DFT results

[PBEsol] alpha-Ca, applied [001]–[110] shear of +4.5%: average nearest-neighbour interatomic distance = 3.796 Å, minimum distance from Ca to its nearest neighbors = 3.796 Å, longest Ca–neighbour distance in the first coordination sphere = 3.918 Å
[PBEsol] wurtzite InN, +2.4% equibiaxial strain in (0001), other strain components zero: average nearest-neighbour interatomic distance = 2.188 Å, minimum distance from In to its nearest neighbors = 2.188 Å, longest In–neighbour distance in the first coordination sphere = 2.191 Å
[r2SCAN] inverse perovskite AuK3O, -1.5% equibiaxial strain in (001), other strain components zero: average nearest-neighbour interatomic distance = 2.796 Å, minimum distance from K to its nearest neighbors = 2.575 Å, longest K–neighbour distance in the first coordination sphere = 2.614 Å
[PBE+D3(BJ)] ReMoW2Te8 (Pm, No. 6), +1.6% equibiaxial strain in (001), other strain components zero: average nearest-neighbour interatomic distance = 2.728 Å, minimum distance from W to its nearest neighbors = 2.677 Å, longest W–neighbour distance in the first coordination sphere = 2.941 Å
[PBE] Au5Pt (100) surface (C2/m, No. 12), 21.2 Å thin film: average nearest-neighbour interatomic distance = 2.883 Å, film thickness (nucleus to nucleus) = 18.90 Å, minimum nearest-neighbour distance = 2.869 Å
[r2SCAN] GaCaO (P4/nmm, No. 129), at the lattice parameters of CaGaN: average nearest-neighbour interatomic distance = 2.230 Å, mean first-shell distance ⟨R⟩ for the O site = 2.192 Å
[PBEsol] InCuO2 (P63/mmc, No. 194), at the lattice parameters of CuGaO2: average nearest-neighbour interatomic distance = 1.816 Å, average of the 6 shortest interatomic distances from the In site = 2.046 Å
[PBEsol] L10 NiCo (110) surface (P4/mmm, No. 123), 5.1 Å thin film: average nearest-neighbour interatomic distance = 2.401 Å, film thickness (nucleus to nucleus) = 3.387 Å, minimum nearest-neighbour distance = 2.393 Å
[PBEsol] MoTa (Cmmm, No. 65), at the lattice parameters of WMo: average nearest-neighbour interatomic distance = 2.720 Å, average of the 8 shortest interatomic distances from the Ta site = 2.721 Å
[PBEsol] CdGeN2 (R-3m, No. 166), at the lattice parameters of ZnGeN2: average nearest-neighbour interatomic distance = 2.054 Å, average of the 6 shortest interatomic distances from the Cd site = 2.273 Å
[r2SCAN] GaBAs2 (R3m, No. 160), -2.25% equibiaxial strain in (0001), other strain components zero: average nearest-neighbour interatomic distance = 2.155 Å, minimum distance from As to its nearest neighbors = 2.059 Å, longest As–neighbour distance in the first coordination sphere = 2.416 Å
[r2SCAN] Ti2CSn MAX phase (P63/mmc), +2.25% shear strain between [11-20] and [1-100]: average nearest-neighbour interatomic distance = 2.333 Å, minimum distance from Ti to its nearest neighbors = 2.128 Å, longest Ti–neighbour distance in the first coordination sphere = 2.157 Å
[r2SCAN] SrCsCl3 (Pm-3m, No. 221), at the lattice parameters of CsCdCl3: average nearest-neighbour interatomic distance = 2.848 Å, average of the 6 shortest interatomic distances from the Sr site = 2.630 Å
[PBEsol] LaBr3 (P63/m, No. 176), at the lattice parameters of LaCl3: average nearest-neighbour interatomic distance = 2.982 Å, average of the 3 shortest interatomic distances from the Br site = 2.983 Å
[rev-vdW-DF2] CdO (P4/nmm, No. 129), at the lattice parameters of SnO: average nearest-neighbour interatomic distance = 2.185 Å, average of the 4 shortest interatomic distances from the Cd site = 2.185 Å
[PBE] tetragonal WSi2 (I4/mmm), (001) surface, 15.6 Å film: average nearest-neighbour interatomic distance = 2.582 Å, film thickness (nucleus to nucleus) = 14.28 Å, minimum nearest-neighbour distance = 2.547 Å
[r2SCAN] cristobalite-type BPO4, +1.5% equibiaxial strain in (110), other strain components zero: average nearest-neighbour interatomic distance = 1.478 Å
[PBEsol] Ca2NH (R-3m, No. 166), at the lattice parameters of Sr2NH: average nearest-neighbour interatomic distance = 2.595 Å, average of the 6 shortest interatomic distances from the Ca site = 2.690 Å
[PBEsol] NiAl (R-3m), (10-10) surface, 7.0 Å film: average nearest-neighbour interatomic distance = 2.360 Å, film thickness (nucleus to nucleus) = 5.301 Å, minimum nearest-neighbour distance = 2.325 Å
[LDA] GaMn3 (0001) surface (P63/mmc, No. 194), 8.1 Å thin film: average nearest-neighbour interatomic distance = 2.354 Å, film thickness (nucleus to nucleus) = 6.640 Å, minimum nearest-neighbour distance = 2.273 Å
[PBEsol] O3-RhNaO2, +3% equibiaxial strain in (0001), other strain components zero: average nearest-neighbour interatomic distance = 2.179 Å, minimum distance from O to its nearest neighbors = 2.091 Å, longest O–neighbour distance in the first coordination sphere = 2.091 Å
[PBEsol] FeB-type LaSi (Pnma), (010) surface, 4.0 Å film: average nearest-neighbour interatomic distance = 2.674 Å, film thickness (nucleus to nucleus) = 2.130 Å, minimum nearest-neighbour distance = 2.362 Å
[PBEsol] KBiS2 (R-3m), on the lattice of TlBiS2: average nearest-neighbour interatomic distance = 2.902 Å, average of the 6 shortest interatomic distances from the K site = 3.130 Å
[PBEsol] NiPd (I41/amd), on the lattice of NiCu: average nearest-neighbour interatomic distance = 2.475 Å, average of the 12 shortest interatomic distances from the Pd site = 2.479 Å
[PBE] beta-SiC, applied [001]–[110] shear of +4.5%: average nearest-neighbour interatomic distance = 1.872 Å, minimum distance from Si to its nearest neighbors = 1.872 Å, longest Si–neighbour distance in the first coordination sphere = 1.923 Å
[PBE] KYF4 (R-3m), (11-20) surface, 6.0 Å film: average nearest-neighbour interatomic distance = 2.244 Å, film thickness (nucleus to nucleus) = 5.788 Å, minimum nearest-neighbour distance = 2.102 Å
[PBE] ordered InAs0.5Sb0.5 (100) surface (Pmn21, No. 31), 9.1 Å thin film: average nearest-neighbour interatomic distance = 2.716 Å, film thickness (nucleus to nucleus) = 7.630 Å, minimum nearest-neighbour distance = 2.659 Å
[PBEsol] IrTiO4 (100) surface (Cmmm, No. 65), 6.4 Å thin film: average nearest-neighbour interatomic distance = 1.900 Å, film thickness (nucleus to nucleus) = 5.694 Å, minimum nearest-neighbour distance = 1.843 Å
[LDA] ordered Al0.5In0.5N (R-3m, No. 166), ε = +2.25% along [0001], all other strain components zero: average nearest-neighbour interatomic distance = 2.139 Å, minimum distance from Al to its nearest neighbors = 2.088 Å, longest Al–neighbour distance in the first coordination sphere = 2.088 Å
[PBEsol] GaAgCa2 (010) surface (Amm2, No. 38), 4.1 Å thin film: average nearest-neighbour interatomic distance = 2.797 Å, film thickness (nucleus to nucleus) = 2.519 Å, minimum nearest-neighbour distance = 2.575 Å
[PBEsol] MoSi2-type Ti2Pd (I4/mmm), +1.5% biaxial strain in the (001) plane, other dimensions held: average nearest-neighbour interatomic distance = 2.736 Å, minimum distance from Pd to its nearest neighbors = 2.736 Å, longest Pd–neighbour distance in the first coordination sphere = 2.736 Å
[PBEsol] Mo2WSi6 (001) surface (C222, No. 21), 13.2 Å thin film: average nearest-neighbour interatomic distance = 2.508 Å, film thickness (nucleus to nucleus) = 11.05 Å, minimum nearest-neighbour distance = 2.432 Å